DFT results

When Ca2Ag2Zn15 [R-3m] is calculated with r²SCAN, the volume-normalised absorption cross-section of a small spherical particle in water over 400–700 nm is 12 μm²/μm³ and the volume-normalised absorption cross-section of a small spherical particle in water over 700–1350 nm is 3.1 μm²/μm³.
When Sr3LaZn4 [P4/mmm] is calculated with r²SCAN, the volume-normalised absorption cross-section of a small spherical particle in water over 400–700 nm is 31 μm²/μm³ and the volume-normalised absorption cross-section of a small spherical particle in water over 700–1350 nm is 6.5 μm²/μm³.